formula & space group & method & result \\
\hline
BaHI & P4/nmm & PBE & net magnetization 0.00 Bohr magnetons per atom \\
orthorhombic PbBi2O4 & Cmc21 & r²SCAN+rVV10 & mass density 9.25 g cm⁻³; signed distance to the hull of all other phases (positive above) 8 meV atom⁻¹; crystal binding energy relative to isolated atoms 4.12 eV/atom \\
Ru2GeSi & P4/mmm & PBEsol & elastic stiffness c44 73.87 GPa; free-carrier plasma energy averaged over all directions 5.873 eV; unscreened plasma energy in the basal plane 6.140 eV; ħω_p,c 5.297 eV; bulk resistivity × MFP, directional mean 15.31 10⁻¹⁶ Ω m²; in-plane ρλ product 14.29 10⁻¹⁶ Ω m² \\
VSeCl & P-3m1 & r²SCAN+rVV10 & enthalpy of formation -1.25 eV/atom \\